DFT results

r²SCAN run on tetragonal Ca₂Ir₃PtGe₄ (P4̄m2, no. 115) finished: cell volume = 180.7 Å³, number of formula units Z = 1
r²SCAN run on CuPd2Te2 (C2) finished: unit cell volume = 210.2 Å³, number of formula units Z = 2
PET-MAD-S 1.6 (machine-learned potential) run on monoclinic CsRb₂Au₃Sb₂ (C2/m, no. 12) finished: unit-cell volume (Z = 2) = 546.0 Å³
r²SCAN run on hexagonal Fe₂BP₃O₁₂ (P6₃/m, no. 176) finished: unit cell volume (36 atoms) = 414.4 Å³
r²SCAN run on triclinic Mg₂Pd₅Pt₄ (P1̄, no. 2) finished: cell volume = 167.2 Å³, number of atoms in the cell = 11
r²SCAN run on rhombohedral CdZn₄O₅ (R3m, no. 160) finished: conventional cell volume (hexagonal axes) = 377.7 Å³, number of formula units Z = 3, volume per atom = 12.59 Å³
rev-vdW-DF2 run on RbNaSn2P2 (P-3m1) finished: unit cell volume (6 atoms) = 170.3 Å³
r²SCAN run on monoclinic Sr₂InRuO₆ (P2₁/c, no. 14) finished: volume of the conventional unit cell = 260.6 Å³, number of formula units Z = 2
rev-vdW-DF2 run on 1T-PdTe₂ finished: unit cell volume (3 atoms) = 74.16 Å³
HSE run on cubic MoMnFeGa (F4̄3m, no. 216) finished: cell volume V = 195.0 Å³, number of atoms in the cell = 16
MACE-MPA-0 (machine-learned potential) run on monoclinic Li₄Ba₂Ca₂SbAs₃ (Cm, no. 8) finished: unit cell volume = 593.7 Å³, number of formula units Z = 2, volume per atom = 24.74 Å³
GGA-PBE run on double perovskite Ba₂CdOsO₆ finished: cell volume (Z = 4) = 597.6 Å³